{"compound": "Sr2Ca2Ga3", "space_group": "C2/m, monoclinic", "method": "r²SCAN", "spectral reflectance R(λ) at 450 nm [%]": 54, "spectral reflectance R(λ) at 550 nm [%]": 59, "spectral reflectance R(λ) at 633 nm [%]": 61, "spectral reflectance R(λ) at 650 nm [%]": 60}
{"compound": "ScZr2TiN4", "space_group": "P2/m, monoclinic", "method": "r²SCAN", "spectral reflectance R(λ) at 450 nm [%]": 14, "spectral reflectance R(λ) at 550 nm [%]": 70, "spectral reflectance R(λ) at 633 nm [%]": 84, "spectral reflectance R(λ) at 650 nm [%]": 85}
{"compound": "MgPtIn2", "space_group": "Cmcm, orthorhombic", "method": "r²SCAN", "spectral reflectance R(λ) at 450 nm [%]": 57, "spectral reflectance R(λ) at 550 nm [%]": 55, "spectral reflectance R(λ) at 633 nm [%]": 56, "spectral reflectance R(λ) at 650 nm [%]": 57}